## Ra2PbSn2S5 (space group Pc)
r2SCAN+rVV10 results
remark: the crystal is unstable
decomposition energy for release of solid S: 1.02 eV per S atom

## Li2ZrS3 (space group C2/m)
r2SCAN results
remark: the crystal is unstable
decomposition energy for release of solid S: 1.78 eV per S atom